Br6CuLiTi (P1, triclinic) by HSEsol -> volume of the conventional unit cell 225.8 Å³, number of atoms in the cell 9, volume per atom 25.09 Å³
Mn2WO6 (P312) by r2SCAN+U -> cell volume V 99.18 Å³, number of atoms in the cell 9
orthorhombic Co2P by DFT (r2SCAN) -> volume of the conventional unit cell 127.6 Å³, number of atoms in the cell 12
Al2LiSc3 (P-3m1, trigonal) by DFT (r2SCAN) -> unit-cell volume 118.9 Å³, number of formula units Z 1, volume per atom 19.82 Å³
MgCdCu4O6 (Cm) by DFT-PBE -> unit cell volume (24 atoms) 302.2 Å³
Cu2IrMn3Si6 (C2/m, monoclinic) by DFT-PBEsol -> volume of the conventional unit cell 275.4 Å³, number of atoms in the cell 24
ClNSr2 (R-3m, rhombohedral) by DFT-PBE -> volume of the conventional unit cell (hexagonal axes) 283.1 Å³, number of atoms in the cell 12
Ge2LaRu2Si4Y (Amm2, orthorhombic) by r2SCAN+SOC -> unit-cell volume (Z = 2) 362.9 Å³, volume per atom 18.14 Å³